Computed values

Within r2SCAN meta-GGA, F2O6P2Sn (P-3) is found to have a total magnetization per formula unit of 0.00 μ_B.
Within SCAN, NaRuF6 (P312) (remark: another spin order may be lower) is found to have a total spin moment of 3.00 μB per formula unit.
Within DFT (PBEsol), Ni4Pt (I4/mmm) (remark: another spin order may be lower) is found to have a total spin moment of 2.72 μB/formula unit.
Within r2SCAN meta-GGA, Fe4NiPd3 (I4/mmm) is found to have a M_tot of 13.78 μB per formula unit.
CeRbS2 (R-3m) was studied in SOGGA11, where its magnetic moment equals 1.0 μB/formula unit.
AsHK2 (Cmcm) was studied in r²SCAN+rVV10, where its total spin moment per formula unit equals 0.00 μB.
Within r2SCAN meta-GGA, Al6Co8LuY9 (Pm) is found to have a magnetic moment of 0.19 μB per formula unit.
MoFe4Au (F-43m) was studied in TM (remark: doubtful; another spin order may be lower), where its total magnetization per formula unit equals 6.53 μ_B.
Within r²SCAN+rVV10, Sr4GeTe2 (Pnma) is found to have a total spin moment per formula unit of 0.00 μB.
Ba2N (R-3m) was studied in optB86b-vdW, where its magnetic moment equals 0.00 μB/formula unit.
B19 AuTi martensite was studied in HSE06 hybrid DFT (remark: other calculations of this phase find no net moment), where its M_tot equals 1.30 μB per formula unit.
Co2Ir (Fd-3m) was studied in PBEsol+SOC (remark: another spin order may be lower), where its total magnetic moment equals 4.25 μB/formula unit.
Within r²SCAN+rVV10, AlO6Pb2Sb (R3) is found to have a magnetic moment of 0.00 μB per formula unit.
NbO6RuSr2 (I4/m) was studied in HSEsol, where its M_tot equals 1.0 μB per formula unit.
Within HSEsol, BaDy2CuO5 (Pnma) (remark: in its own antiferromagnetic order; 4f moments left out) is found to have a net moment of 0.00 μB/formula unit.
CrN2W (P-62m) was studied in revPBE (remark: another spin order may be lower), where its magnetic moment equals 1.54 μB per formula unit.
Within r²SCAN+U, I6Na3Pu (C2) is found to have a magnetic moment of 5.0 μB per formula unit.
Within DFT (PBEsol), CLaO4Rb (P-6m2) is found to have a magnetic moment per formula unit of 0.00 μB.
α-PtTi was studied in RPBE, where its magnetic moment equals 0.00 μB per formula unit.
Within r2SCAN meta-GGA, Be2GaN (P63/mmc) is found to have a magnetic moment of 0.00 μB/formula unit.
Within r²SCAN+rVV10, Li5Si2 (R-3m) is found to have a magnetic moment per formula unit of 0.00 μB.
CuIK2O6 (Fm-3m) was studied in r2SCAN meta-GGA, where its magnetic moment equals 2.0 μB/formula unit.
Within r2SCAN meta-GGA, B4Os3RhSr (P-1) is found to have a total magnetic moment per formula unit of 0.00 μB.
Within DFT (PBE), As3Ti5 (P63/mcm) is found to have a magnetic moment of 0.00 μB per formula unit.
Within r2SCAN meta-GGA, CuF6Na2Zn (P21/c) is found to have a net magnetic moment of 1.0 μB/formula unit.
F4La3NdS4 (I4mm) was studied in HSE06 hybrid DFT (remark: another spin order may be lower), where its net magnetic moment equals 3.0 μB/formula unit.
Within DFT (PBEsol), LaNdO3 (P3m1) (remark: other calculations of this phase find no net moment) is found to have a magnetic moment per formula unit of 3.0 μB.
Within r²SCAN0, K3AcBr6 (R3) is found to have a magnetic moment of 0.00 μB/formula unit.
Within r2SCAN meta-GGA, AlMnTa (R-3m) is found to have a total magnetization per formula unit of 0.00 μ_B.
Within r2SCAN meta-GGA, FeGaMn2 (Cmcm) (remark: the magnetic order is undecided) is found to have a net moment of 8.94 μB/formula unit.
KS2Sb (P21/c) was studied in r²SCAN+rVV10, where its total magnetic moment equals 0.00 μB per formula unit.
Os2NbGa (Fm-3m) was studied in r2SCAN meta-GGA, where its magnetic moment equals 0.00 μB/formula unit.